Simulation summary

Formula  Space group  Case  Theory  WF [eV]
CaAu2 intermetallic  Imma, #74  (001) slab, top layer 2 Au, then Ca  DFT (r2SCAN)  4.37